{"formula": "tetragonal Ba2Bi2KO7", "sg": "I4/mmm", "xc": "r2SCAN", "net magnetisation per formula unit [Bohr magnetons]": 0.00}
{"formula": "hexagonal La5Si3", "sg": "P63/mcm", "xc": "r2SCAN", "net magnetisation per formula unit [Bohr magnetons]": 2.43}
{"formula": "orthorhombic Mg3MnTe4", "sg": "Pmm2", "xc": "r2SCAN", "net magnetisation per formula unit [Bohr magnetons]": 0.00}
{"formula": "orthorhombic BaCuFeSe3", "sg": "C2221", "xc": "r2SCAN", "net magnetisation per formula unit [Bohr magnetons]": 0.00}